DFT results

| formula | symmetry | theory | remark | result |
|---|---|---|---|---|
| Pb2Ti4O9ClF | Cm, #8 | DFT (r2SCAN) | - | unit cell volume (34 atoms) 464.2 Å³ |
| V3TaS2Se4Te2 | P3m1, #156 | rev-vdW-DF2 | - | volume of the conventional unit cell 507.3 Å³; number of atoms in the cell 24; volume per atom 21.14 Å³ |
| hexagonal WSi2 | - | DFT (PBEsol) | - | cell volume V 119.9 Å³; number of formula units Z 3 |
| Na2PdS2 | Cmc21 | PET-OMat-S (machine-learned potential) | - | unit-cell volume (Z = 4) 410.3 Å³ |
| TaNi6Cd | P4/mmm, #123 | hybrid DFT (HSE06) | - | unit cell volume (8 atoms) 97.87 Å³; volume per atom 12.23 Å³ |
| ZrAlNi6 | P4/mmm, #123 | r²SCAN+rVV10 | - | cell volume 94.16 Å³; number of atoms in the cell 8 |
| TiSnSi2O8 | P3, #143 | DFT (PBE) | - | volume of the conventional unit cell 234.3 Å³; number of formula units Z 1 |
| Rb4In2SnTa2O12 | P-3m1, #164 | DFT (r2SCAN) | - | unit-cell volume 296.1 Å³; number of atoms in the cell 21 |
| Rb4LiI5 | R-3m, #166 | DFT (r2SCAN) | - | conventional cell volume (hexagonal axes, 30 atoms) 1366 Å³; volume per atom 45.54 Å³ |
| CoNi2Cu2 | I4/mmm, #139 | DFT (PBEsol) | - | unit cell volume 107.4 Å³; number of formula units Z 2 |
| Bi2RuScO6 | R3, #146 | DFT (LDA) | doubtful | cell volume V (hexagonal axes, Z = 3) 365.8 Å³; volume per atom 12.19 Å³ |
| Ni4Ag3In3 | P2/m | HISS | - | conventional cell volume 167.4 Å³; number of atoms in the cell 10 |
| V3N | P6322, #182 | DFT (r2SCAN) | - | volume of the unit cell (8 atoms) 90.88 Å³ |
| VCr3N4 | Pmmm | PET-OMat-S (machine-learned potential) | not the ground state | cell volume V (8 atoms) 70.07 Å³ |
| Mg2ZnN2 | I4/mmm, #139 | DFT (PBEsol) | - | cell volume 118.5 Å³; number of atoms in the cell 10 |
| ZrTiSiGe | Pm, #6 | LAK | - | unit cell volume 138.3 Å³; number of atoms in the cell 8 |
| Ga3ScB2N6 | P3m1, #156 | rev-vdW-DF2 | - | volume of the conventional unit cell (12 atoms) 128.4 Å³ |
| MgGeO3 | P4mm, #99 | rev-vdW-DF2 | - | unit cell volume 57.16 Å³; number of formula units Z 1 |
| MgCoMnF6 | Cmmm, #65 | r²SCAN+U | - | cell volume V 429.1 Å³; number of formula units Z 4; volume per atom 11.92 Å³ |
| Mo2IrB2 | Immm, #71 | r²SCAN+rVV10 | - | cell volume V (Z = 2) 112.1 Å³ |
| B1 SrO | - | PBEsol, at 300 K with vibrations, on the crystal relaxed again in that | - | unit cell volume (Z = 4) 136.3 Å³ |
| Ta3Si5C8 | P-4, #81 | DFT (r2SCAN) | - | unit cell volume 188.5 Å³; number of formula units Z 1 |
| MgRuGe | P4/nmm, #129 | r²SCAN+rVV10 | - | cell volume V 102.4 Å³; number of formula units Z 2 |
| Hg6S3Se2Te | P3m1, #156 | DFT (LDA) | - | cell volume 327.8 Å³; number of atoms in the cell 12 |